- Ir in Im-3m: AM05 volume of the unit cell 28.93 Å³, number of atoms in the cell 2
- Mg2 O5 Sr1 Zn2 in C2/m: MACE-MPA-0 (machine-learned potential) volume of the conventional unit cell (20 atoms) 235.9 Å³, volume per atom 11.79 Å³
- Bi1 O4 Pt3 in Pm3̄n: PBEsol cell volume 205.4 Å³, number of atoms in the cell 16, volume per atom 12.84 Å³
- Mo2 Nb2 S3 Se5 in P3m1: PBE+D3(BJ) unit cell volume (12 atoms) 233.7 Å³
- PbZn3Se2Te2 in Pm: PBEsol unit cell volume 224.7 Å³, number of atoms in the cell 8, volume per atom 28.09 Å³
- S1 Se1 Sn1 in C2: LDA unit-cell volume (24 atoms) 575.3 Å³
- SnSi4 in I-4m2: GFN1-xTB (tight binding) unit cell volume (20 atoms) 473.8 Å³
- Pd2Te3Se in C2/m: r²SCAN+rVV10 conventional cell volume 609.4 Å³, number of atoms in the cell 24